Q: What does r2SCAN+rVV10 give for La₃Se₄ (I4̄3d, No. 220)?
A: The electric field gradient Vzz at the La site is 4.61 10²¹ V/m², the EFG asymmetry parameter η at La is 0.00, the ¹³⁹La ν_NQR (highest transition) is 4.92 MHz and the ¹³⁹La quadrupolar coupling constant is 22.97 MHz.

Task: estimate the r2SCAN+rVV10 result for LaRu₂Ge₂ (I4/mmm, No. 139).
Answer: electric field gradient Vzz at the La site -18.87 10²¹ V/m², EFG asymmetry parameter η at La 0.00 and ¹³⁹La ν_NQR (highest transition) 20.15 MHz